First-principles data

Task: estimate the PBEsol result for rhombohedral SrPtAuIn [No. 160].
Answer: room-temperature resistivity 15.6 uOhm cm